Simulation summary

With a photodiode's simulation (drift-diffusion, with HSE06's gap and AMSET on r2SCAN's bands), we obtain for palladium phosphide sulfide (Pbcn) a bandwidth (BW) as a photodiode of 3.64 GHz, a bandwidth-efficiency product of 0.62 GHz, a saturation current density J_sat of 899.7 A/cm² and a quantum efficiency η at λ = 630 nm of 17 %.
Calculations on a (111)-oriented surface of CaAu₅ (F-43m) (terminated by half a layer of Au over 3 Au) with DFT (r2SCAN) yield an electron work function of 4.9 eV.